Calculated properties

tetragonal BiCoO$_{3}$ (space group P4mm) by r²SCAN+U → net magnetization 0.0 μB per atom
MgIn$_{2}$SnAs$_{4}$ (space group I$\bar{4}$2m) by r²SCAN+rVV10 → net magnetization 0.0 μB per atom
Pb(BF$_{4}$)$_{2}$ (space group P$\bar{3}$m1) by r²SCAN+rVV10 → net magnetization 0.0 μB per atom
Li$_{3}$Cl (space group P6$_{3}$/m) by r2SCAN meta-GGA → net magnetization 0.0 μB per atom
half-Heusler LiCdSb by r2SCAN meta-GGA → net magnetization 0.0 μB per atom
TlGaS$_{2}$ (space group C2/c) by HSE06 hybrid DFT → net magnetization 0.0 μB per atom
Ca$_{2}$Pt$_{2}$Al (space group C2/c) by r2SCAN meta-GGA → net magnetization 0.0 μB per atom
chalcopyrite CuGaS$_{2}$ by HSE06 hybrid DFT → net magnetization 0.0 μB per atom
CaPo$_{6}$Te$_{2}$ (space group P4/nmm) by r2SCAN meta-GGA → net magnetization 0.0 μB per atom
Gd2Ni17 (space group R-3m) by r2SCAN meta-GGA → net magnetization 0.3 μB per atom [experiment: Gd2Ni17 (P63/mmc): saturation moment per atom 0.463 μB (corrected for about 2% nickel impurity)]
SrGaN (space group Cmcm) by r2SCAN meta-GGA → net magnetization 0.0 μB per atom
VPt$_{3}$ (space group Pm$\bar{3}$m), (111) surface plane, 8.9 Å film by revPBE → net magnetization 0.2 μB per atom
LaOsBe$_{12}$ (space group Fm$\bar{3}$c) by r²SCAN+rVV10 → net magnetization 0.0 μB per atom
AuScO$_{2}$ (space group R$\bar{3}$m) by r²SCAN+rVV10 → net magnetization 0.0 μB per atom
InRhO$_{4}$H$_{2}$ (space group R$\bar{3}$m) by r2SCAN meta-GGA → net magnetization 0.0 μB per atom
B$_{2}$SO$_{6}$ (space group I$\bar{4}$2d) by DFT (PBE) → net magnetization 0.0 μB per atom
MnFe$_{4}$F$_{15}$ (space group C2/c) by r²SCAN+U → net magnetization 0.2 μB per atom
Sc$_{3}$MgNi$_{2}$B$_{4}$ (space group Pmmm) by DFT (PBE) → net magnetization 0.0 μB per atom
Cu$_{4}$TiSe$_{4}$ (space group P$\bar{4}$2m) by DFT (PBE) → net magnetization 0.0 μB per atom
Sr$_{3}$P$_{2}$ (space group P$\bar{3}$m1) by LAK → net magnetization 0.0 μB per atom
CaSiP2 (space group P212121) by r2SCAN meta-GGA → net magnetization 0.0 μB per atom
SmHg$_{2}$Ga$_{2}$ (space group I4/mmm) by DFT (PBEsol) (remark: 4f moments left out) → net magnetization 0.0 μB per atom
CoMnO$_{2}$ (space group P3m1) by r²SCAN+U → net magnetization 0.0 μB per atom
BaCuAs (space group P6$_{3}$/mmc) by r²SCANh → net magnetization 0.0 μB per atom